Computed values

antifluorite magnesium germanide | DFT (PBEsol) | volume: 21.4 A^3/atom
Sc2MgCBi (P4/mmm) | r2SCAN meta-GGA | magnitude of CQ(Mg): 22.5 MHz | highest nuclear quadrupole resonance frequency of magnesium: 6.76 MHz | main component Vzz of the EFG tensor at C: 1.72 ×10²¹ V/m² | ηQ(C): 0.00 | main component Vzz of the EFG tensor at Bi: -12.7 ×10²¹ V/m² | ηQ(Bi): 0.00
Ti2WB2, (100)-oriented film, about 9 Å thick (on the ordered crystal's own axes), with Hf for the outermost Ti | HSE06 hybrid DFT | work function Φ: 3.65 eV
B2 TaRu (Pm-3m) | r2SCAN meta-GGA | real part of the dielectric constant at a wavelength of 633 nm: 8.8 | imaginary part of the relative permittivity at 633 nm: 13